{"compound": "MoRu5Si4 (molybdenum ruthenium silicide)", "space_group": "P4/mmm", "method": "r2SCAN", "volume of the unit cell [Å³]": 127.7, "number of formula units Z": 1}
{"compound": "intermetallic Sc2MgCu2", "space_group": "P4/mbm", "method": "r2SCAN", "volume of the conventional unit cell (10 atoms) [Å³]": 182.1}
{"compound": "CdSnZn2Te4 (cadmium tin zinc telluride)", "space_group": "I-4", "method": "AM05", "unit cell volume (Z = 2) [Å³]": 549.2}
{"compound": "Ta2ZnC (tantalum zinc carbide)", "space_group": "P6_3/mmc", "method": "r2SCAN", "cell volume [Å³]": 113.8, "number of formula units Z": 2, "volume per atom [Å³]": 14.23}
{"compound": "GaMgBO4", "space_group": "Cmcm", "method": "r2SCAN", "cell volume [Å³]": 250.9, "number of formula units Z": 4}
{"compound": "BaSrRu2O6 (barium strontium ruthenium oxide)", "space_group": "Amm2", "method": "revPBE", "conventional cell volume [Å³]": 264.7, "number of atoms in the cell": 20}
{"compound": "Hf3MoN4 (hafnium molybdenum nitride)", "space_group": "Pmm2", "method": "r2SCAN", "cell volume V (Z = 1) [Å³]": 89.40}
{"compound": "intermetallic Y3ScAg2", "space_group": "P4/mmm", "method": "PET-OMat-S (machine-learned potential)", "volume of the conventional unit cell (6 atoms) [Å³]": 153.8}
{"compound": "intermetallic TiMo2", "space_group": "Cmcm", "method": "r2SCAN", "cell volume V (Z = 4) [Å³]": 188.2}
{"compound": "Ca2TaSnO6 (calcium tantalum tin oxide)", "space_group": "P4/mmm", "method": "LDA", "volume of the unit cell [Å³]": 126.5, "number of formula units Z": 1}
{"compound": "SrFe2P2 (strontium iron phosphide)", "space_group": "I4/mmm", "method": "PBEsol", "cell volume V [Å³]": 157.7, "number of formula units Z": 2}
{"compound": "TaNb7Si8O32", "space_group": "I-42m", "method": "r2SCAN", "unit-cell volume [Å³]": 1024, "number of formula units Z": 2}
{"compound": "InGa2AlAs4 (indium gallium aluminum arsenide)", "space_group": "Cm", "method": "PBEsol", "cell volume [Å³]": 385.1, "number of atoms in the cell": 16}
{"compound": "ordered Mg0.8Zn0.2S", "space_group": "I-4", "method": "r2SCAN", "volume of the conventional unit cell (20 atoms) [Å³]": 440.8}
{"compound": "intermetallic Ti2MoGa", "space_group": "P4/mmm", "method": "PET-OMAD-S (machine-learned potential)", "volume of the unit cell [Å³]": 61.20, "number of formula units Z": 1}
{"compound": "K2AgH3 (potassium silver hydride)", "space_group": "Cmce", "method": "r2SCAN", "volume of the unit cell (Z = 8) [Å³]": 890.4}